r2SCAN gives Sr₃CuAu (#12) a N(E_F) of 0.69 per eV per atom.

r2SCAN predicts that Sc2RhGe2 (P4/mbm) has a N(E_F) of 0.52 per eV per atom.

r2SCAN gives Co₂RhIr₂ (#65) a N(E_F) of 1.01 per eV per atom.

r2SCAN predicts that Y₃Zn₁₁ (#71) has a N(E_F) of 0.41 per eV per atom.

r2SCAN gives ScAl2Ge (I4/mmm) a N(E_F) of 0.26 per eV per atom.

r2SCAN predicts that Sc₄Zr₉Zn₁₁ (#65) has a N(E_F) of 0.57 per eV per atom.

r2SCAN+rVV10 gives Na₃Sr₂YbBi₃ (#38) a N(E_F) of 0.089 per eV per atom.

r2SCAN gives Sr7Pd2Ag2 (Imm2) a N(E_F) of 0.56 per eV per atom.

r2SCAN predicts that BaMgZn4Al2 (R-3m) has a N(E_F) of 0.34 per eV per atom.

r2SCAN+rVV10 predicts that ordered LaTe₀.₂₅Se₀.₂₅S₀.₅ (#10) has a N(E_F) of 0.37 per eV per atom.

r2SCAN gives Ag₈Au₂Sn (#12) a N(E_F) of 0.27 per eV per atom.

r2SCAN gives Ti4CuSi4 (C2/m) a N(E_F) of 0.45 per eV per atom.